{"formula": "monoclinic Zn2As2O7", "sg": "C2/m", "xc": "DFT (r2SCAN)", "formation energy from the elements [eV/atom]": -1.47}
{"formula": "monoclinic RbPbNbO4", "sg": "P2_1/m", "xc": "DFT (r2SCAN)", "electron effective mass along [100] [m_e]": 0.59, "b-axis electron effective mass [m_e]": 0.68}
{"formula": "tetragonal La2Pt4Ge3Bi", "sg": "P-4m2", "xc": "DFT (r2SCAN)", "number of electrons in occupied 5d states per La atom": 2.1, "occupied La 5d band center relative to the Fermi level [eV]": -2.72, "number of electrons in occupied 4f states per La atom": 0.2, "occupied La 4f band center relative to the Fermi level [eV]": -2.15, "number of electrons in occupied 5d states per Pt atom": 9.0, "occupied Pt 5d band center relative to the Fermi level [eV]": -3.65}
{"formula": "Fm-3m SrSe(100) on P-3m1 La2O2Se(01-11)", "xc": "r2SCAN+rVV10", "work of separation (WoS) [J m⁻²]": 0.499, "shortest interatomic distance across the interface [angstrom]": 2.53, "interface dipole (ID) [eV]": -0.123}